r2SCAN+rVV10 gives monoclinic K2AuAsS4 (space group No. 11) a heat capacity at constant volume (50 K) of 77.6 J/(mol K), a heat capacity at constant volume (100 K) of 126.4 J/(mol K), a heat capacity at constant volume (200 K) of 168.0 J/(mol K), a heat capacity at constant volume (298 K) of 183.2 J/(mol K), a heat capacity at constant volume (600 K) of 195.2 J/(mol K) and a heat capacity at constant volume (1000 K) of 197.6 J/(mol K).